Computed values

monoclinic rubidium tantalate, H interstitial defect / r²SCAN with HSE06 band edges / E(1−/1+) - E$_{VBM}$ 3.95 eV / E$_{CBM}$ - E(1−/1+) 1.19 eV
Sn$_2$CdCaSe$_4$ in P2/m, #10, Li at the Cd position / r²SCAN+rVV10 with HSE06 band edges (remark: Its formation energy is below zero at every Fermi level, so either the crystal takes up this defect in bulk, or a competing phase that would limit it isn't listed) / E(1−/0) - E$_{VBM}$ 0.00 eV / E$_{CBM}$ - E(1−/0) 0.27 eV
w-aluminum nitride, Mn interstitial defect / HSE / E(2+/3+) - E$_{VBM}$ 0.69 eV / E$_{CBM}$ - E(2+/3+) 4.91 eV / E(1+/2+) - E$_{VBM}$ 2.54 eV / E$_{CBM}$ - E(1+/2+) 3.06 eV / E(0/1+) - E$_{VBM}$ 4.70 eV / E$_{CBM}$ - E(0/1+) 0.90 eV
non-crystalline HfSiO$_4$, Re at the Hf position, average over sites / HSE (remark: this method failed its lab check; a learned potential made the glass) / E(1−/0) - E$_{VBM}$ 4.06 eV / E$_{CBM}$ - E(1−/0) 1.88 eV / E(0/2+) - E$_{VBM}$ 2.49 eV / E$_{CBM}$ - E(0/2+) 3.45 eV
BeZnTe$_2$ in Pmn2$_1$, #31, Al at the Be position / DD-RSH-CAM / E(1−/1+) - E$_{VBM}$ 2.00 eV / E$_{CBM}$ - E(1−/1+) 0.87 eV
magnesium sesquicarbide in C2/m, #12, C vacancy, 2a site at (0, 0, 0) / HSE (remark: further charges may be stable) / E(1+/2+) - E$_{VBM}$ 1.39 eV / E$_{CBM}$ - E(1+/2+) 0.91 eV / E(0/1+) - E$_{VBM}$ 1.43 eV / E$_{CBM}$ - E(0/1+) 0.87 eV / E(1−/0) - E$_{VBM}$ 1.81 eV / E$_{CBM}$ - E(1−/0) 0.49 eV
BaCaGa4O8 in Imm2, No. 44, oxygen vacancy, 4d position, fractional coordinates 0, 0.33, 0.08 / DD-RSH-CAM (remark: further charges may be stable) / E(0/2+) - E$_{VBM}$ 4.12 eV / E$_{CBM}$ - E(0/2+) 2.66 eV
In$_2$ZnAg$_2$S$_5$ in Cm, #8, Al at the Zn position / r²SCAN with HSE06 band edges / E(0/1+) - E$_{VBM}$ 1.22 eV / E$_{CBM}$ - E(0/1+) 0.02 eV